Calculated properties

With DFT-r2SCAN, we obtain for intermetallic SrAu4Al2 [I4/mmm, No. 139] a bulk modulus K of 106 GPa.

With DFT-r2SCAN, we obtain for intermetallic Ba2Sr2Zn [I4/mmm, No. 139] a bulk modulus K of 14 GPa.

Calculations on C12H10Br4 [P-1] with r²SCAN+rVV10 yield a bulk modulus K of 12 GPa.

With DFT-PBEsol, we obtain for vanadium tungsten sulfide (V5W4S) [Cmcm, No. 63] a bulk modulus K of 247 GPa.

Calculations on InSI [Pmmn, No. 59] with r²SCAN+rVV10 yield a bulk modulus K of 23 GPa.

With DFT-PBEsol, we obtain for intermetallic Mg4Cu2In [R-3m, No. 166] a bulk modulus K of 52 GPa.

With PET-MAD-S 1.6 (machine-learned potential), we obtain for Sc4Zr2ZnGaC2 [I4/mmm, No. 139] a bulk modulus K of 120 GPa.

Calculations on Ga7PBi6 [I-4m2, No. 119] with MACE-MPA-0 (machine-learned potential) yield a bulk modulus K of 45 GPa.

Calculations on KOH·4H2O [P21/c] with r²SCAN+rVV10 yield a bulk modulus K of 21 GPa.

Calculations on δ′-Ti2N [I41/amd] with DFT-r2SCAN yield a bulk modulus K of 193 GPa.

Calculations on PdPt3As5P3 [R3, No. 146] with DFT-r2SCAN yield a bulk modulus K of 156 GPa.

Calculations on intermetallic NiPd2CuAu4 [P4/mmm, No. 123] with DFT-PBEsol yield a bulk modulus K of 186 GPa.

With DFT-HSE06, we obtain for vanadium carbide (V4C3) [C2/m, No. 12] a bulk modulus K of 265 GPa.

With r²SCAN+rVV10, we obtain for C4H8Br2O2Zn [P21/c, No. 14] a bulk modulus K of 14 GPa.

With SevenNet-0 (machine-learned potential), we obtain for cesium rubidium sulfide (CsRb3S2) [P-4m2, No. 115] a bulk modulus K of 15 GPa.

With DFT-r2SCAN, we obtain for Hf4InAsN2 [P-6m2] a bulk modulus K of 166 GPa.

With DFT-r2SCAN, we obtain for lithium calcium nickel hydride (LiCaNiH6) [F-43m, No. 216] a bulk modulus K of 48 GPa.

With DFT-PBEsol, we obtain for TaW2Mo5 [I4/mmm] a bulk modulus K of 282 GPa.

Calculations on Pd5AgAl6 [P2/m] with DFT-r2SCAN yield a bulk modulus K of 160 GPa.

Calculations on platinum copper antimonide (Pt6CuSb) [Fm-3m, No. 225] with PET-OMat-S (machine-learned potential) yield a bulk modulus K of 198 GPa.

With DFT-r2SCAN, we obtain for Ta4Nb5 [I4/mmm] a bulk modulus K of 188 GPa.

With r²SCAN+rVV10, we obtain for InSnAsSe [P3m1] a bulk modulus K of 27 GPa.

Calculations on intermetallic MnFeGa [P63/mmc, No. 194] with DFT-r2SCAN yield a bulk modulus K of 147 GPa.

With DFT-PBEsol, we obtain for intermetallic MgLaPt [P4/nmm, No. 129] a bulk modulus K of 78 GPa.

Calculations on intermetallic Sc4PdZn2In [R-3m, No. 166] with DFT-r2SCAN yield a bulk modulus K of 87 GPa.

Calculations on K2Mn2O3 [P21/c] with r²SCAN+U yield a bulk modulus K of 68 GPa.

Calculations on HfTiCo2W2 [Imm2] with DFT-HSE06 yield a bulk modulus K of 220 GPa.

With DFT-r2SCAN, we obtain for LaAg7Al5 [Imm2] a bulk modulus K of 96 GPa.

Calculations on Sr2CuGeSi2 [Pmm2, No. 25] with r²SCAN+rVV10 yield a bulk modulus K of 65 GPa.

Calculations on Mg2InPN4 [Pmn21, No. 31] with DFT-r2SCAN yield a bulk modulus K of 157 GPa.

Calculations on intermetallic Sr3Au4Sn7 [C2/m, No. 12] with DFT-r2SCAN yield a bulk modulus K of 60 GPa.

With DFT-r2SCAN, we obtain for Ni4Pd [I4/mmm] a bulk modulus K of 208 GPa.